Computed values

r²SCAN run on CoInNbS3 (P21/m) finished: elastic stiffness constant C46 = 7.6 GPa
r²SCAN run on ZnZr4N3 (P63/mmc) finished: elastic stiffness constant C11 = 345 GPa, elastic stiffness constant C12 = 113 GPa, elastic stiffness constant C13 = 111 GPa, elastic stiffness constant C33 = 269 GPa, elastic stiffness constant C44 = 87.7 GPa